DFT results

With DD-RSH-CAM, we obtain for Se vacancy in Ge3Te2Se (P-3m1) (remark: further charges may be stable) a (0/+2) transition level above the valence band of 0.07 eV and a (0/+2) transition level below the conduction band of 0.17 eV. With r2SCAN meta-GGA, we obtain for Pd₇Te₄ (P2₁2₁2, No. 18) an avg. Bader charge (Pd) of -0.12 e and an avg. Bader charge (Te) of 0.21 e.